Computed values

## KIn2Cu3P2 (R-3m, rhombohedral)
r²SCAN results
lowest optical phonon frequency at Γ (imaginary shown as negative): 37.66 cm⁻¹

## VPd7 (I4/mmm, tetragonal)
MEAM (force field) results
lowest optical phonon frequency at Γ (imaginary shown as negative): 101.0 cm⁻¹

## Cu3AuSn2 (P-3m1, trigonal)
PET-OMat-S (machine-learned potential) results
lowest optical phonon frequency at Γ (imaginary shown as negative): 23.17 cm⁻¹

## InS (Pnnm, orthorhombic), ε_biax = -3% in the (010) plane
GGA-PBEsol results
remark: doubtful: it relaxed to a cell whose proportions differ from the given one's by over 8%
lowest optical phonon frequency at Γ (imaginary shown as negative): 40.82 cm⁻¹
relative permittivity εr (electronic contribution, averaged over directions): 11.58
zero-frequency electronic refractive index (directional average): 3.402

## MgCd3S2Se2 (R3m), at 3 GPa
r²SCAN results
lowest optical phonon frequency at Γ (imaginary shown as negative): 24.19 cm⁻¹
relative permittivity εr (electronic contribution, averaged over directions): 5.430
zero-frequency electronic refractive index (directional average): 2.330

## CrCu2Pd (P4/mmm), on the lattice of CrPt2Pd
HSE06 results
lowest optical phonon frequency at Γ (imaginary shown as negative): 117.6 cm⁻¹

## SnGeS4 (I-4, tetragonal), (100) plane strained biaxially by +4.5%, remaining dimensions unchanged
LDA results
lowest optical phonon frequency at Γ (imaginary shown as negative): 66.12 cm⁻¹

## Ag2LuGaSe2Te2 (C2, monoclinic)
HSE06 results
lowest optical phonon frequency at Γ (imaginary shown as negative): 25.66 cm⁻¹

## Mg3Hg3S4Se2 (P3m1)
PET-OMAD-S+D3(BJ) (machine-learned potential) results
lowest optical phonon frequency at Γ (imaginary shown as negative): 15.10 cm⁻¹

## AuPb (P21/m)
PET-OMat-S (machine-learned potential) results
lowest optical phonon frequency at Γ (imaginary shown as negative): 29.61 cm⁻¹

## CsNaMg2As2 (P4mm)
MACE-MPA-0 (machine-learned potential) results
lowest optical phonon frequency at Γ (imaginary shown as negative): 54.30 cm⁻¹

## InAl4Sb3As2 (I-4m2, tetragonal)
HSE06 results
lowest optical phonon frequency at Γ (imaginary shown as negative): 52.05 cm⁻¹

## orthorhombic ZnGeN2 (Pna21), +1% uniaxial strain along [100]
GGA-PBEsol results
lowest optical phonon frequency at Γ (imaginary shown as negative): 126.1 cm⁻¹
relative permittivity εr (electronic contribution, averaged over directions): 6.084
zero-frequency electronic refractive index (directional average): 2.466
measured: ZnGeN2 (Pna21): refractive index 2.34 (film, at 632.8 nm, in the basal plane, TM guided mode, assumed to be n_y)

## TiV2TaC4 (Pmm2, orthorhombic)
GGA-PBEsol results
lowest optical phonon frequency at Γ (imaginary shown as negative): 142.0 cm⁻¹

## InTe (Fm-3m, cubic), uniaxial [111] strain of -1%
r²SCAN results
lowest optical phonon frequency at Γ (imaginary shown as negative): 82.04 cm⁻¹

## Na2MgSiS4 (I-42m, tetragonal)
MACE-MPA-0 (machine-learned potential) results
lowest optical phonon frequency at Γ (imaginary shown as negative): 54.64 cm⁻¹

## Co2Al3 (P-3m1, trigonal)
LDA results
lowest optical phonon frequency at Γ (imaginary shown as negative): 207.7 cm⁻¹

## Nb2TaMo2 (I4/mmm, tetragonal)
PET-OMat-S (machine-learned potential) results
lowest optical phonon frequency at Γ (imaginary shown as negative): 83.73 cm⁻¹

## AgGa2S3I (Cm, monoclinic)
r²SCAN results
lowest optical phonon frequency at Γ (imaginary shown as negative): 26.90 cm⁻¹

## Mn2B (I4/mcm), on the lattice of Co2B
r²SCAN results
lowest optical phonon frequency at Γ (imaginary shown as negative): 170.7 cm⁻¹

## Ta2Si (I4/mcm, tetragonal), ε_biax = -1.5% in the (001) plane
r²SCAN results
lowest optical phonon frequency at Γ (imaginary shown as negative): 97.56 cm⁻¹

## ZnSnAs2 (R3m, rhombohedral)
r²SCAN results
lowest optical phonon frequency at Γ (imaginary shown as negative): 49.29 cm⁻¹

## Zn4GaGe (Pmmm, orthorhombic)
GGA-PBEsol results
lowest optical phonon frequency at Γ (imaginary shown as negative): 44.66 cm⁻¹

## Co3Al2Ge (Cmmm, orthorhombic)
GGA-PBEsol results
lowest optical phonon frequency at Γ (imaginary shown as negative): 136.4 cm⁻¹